Compound, Symmetry, Theory, Cell volume V [Å³], Number of formula units Z
orthorhombic V₃SiC, No. 63, r2SCAN, 229.1, 4